Simulation summary

PBE predicts that tetragonal Ag2KPS4 (I-42m, #121) has a magnetic moment of 0.00 μB/atom.